DFT results

At the r2SCAN level, Ca₂La₃Ru (Immm) shows a CIELAB lightness L* of 78, a CIE 1976 a* coordinate of 1, a yellowness (b*) of 8 and a C*_ab of 8. At the r²SCAN+rVV10 shifted to the HSE06 gap level, SnGe₂Se₂S (Cmc2₁) shows a n (E ∥ a, λ = 589 nm) of 3.13, a refractive index n_b at 589 nm of 3.16 and a refractive index for 589 nm light polarised parallel to the c-axis of 3.84. At the r2SCAN level, NbFeSn (F-43m) shows a net magnetization of 0.33 μB/atom. According to PBEsol, ordered Sn₂CdS₁.₅Te₁.₅ (Pm) has a cell volume per atom of 26.2 A^3/atom. According to r2SCAN, Be3(AsO4)2·2H2O (C2/c) has an electron mass 25° off the [101] direction of 0.53 m₀, an effective mass of electrons along the crystallographic b axis of 0.57 m₀ and an electron mass 2° off the [10−1] direction of 0.60 m₀. According to r²SCAN+rVV10, C₁₂H₁₄N₄NiO₆ (P-1) has an electron effective mass at 27° from the a axis of 0.97 m₀, an electron mass 17° off the [101] direction of 2.3 m₀ and an electron effective mass m* along a direction tilted 19° from the reciprocal axis b* of 4.4 m₀. According to r2SCAN, Sn₂Nb₂O₇ (C2/m) has an E_hull of 100 meV atom⁻¹, an E_coh per atom of 5.84 eV atom⁻¹, a mass per unit volume of 5.66 g/cm^3 and a formation energy with SOC of -2.266 eV atom⁻¹. According to DD-RSH-CAM, Mg₂LaTaO₆ (R-3) (+3% uniaxial deformation along [11-20], cell otherwise fixed) has a computed minimum direct energy gap of 6.890 eV.